Computed values

Q: What does DFT (r2SCAN) give for Sc15As8 (space group P-4m2)?
A: The volume of the unit cell is 465.5 Å³ and the number of atoms in the cell is 23.

Q: What does DFT-PBE give for hcp Tc (space group P63/mmc)?
A: The volume of the unit cell is 28.81 Å³, the number of atoms in the cell is 2 and the volume per atom is 14.41 Å³.